Calculated properties

r²SCAN gives Ag2SeS3 (Cc) a mean onsite force constant of the silver atoms of 41 N/m, a mean onsite force constant of the selenium atoms of 191 N/m and a mean onsite force constant of the sulfur atoms of 109 N/m.